First-principles data

r2SCAN gives rhombohedral H6Li3MnNa in R-3m, rhombohedral an electron effective mass of 2.20 m_0.
r2SCAN predicts that Li4PTe in P-1 has an electron effective mass of 0.26 m_0.
r2SCAN+rVV10 gives TlMgSbCl6 in P312 an electron effective mass of 1.10 m_0.
r2SCAN gives orthorhombic As3NaSi3 in Pbam, orthorhombic an electron effective mass of 0.59 m_0.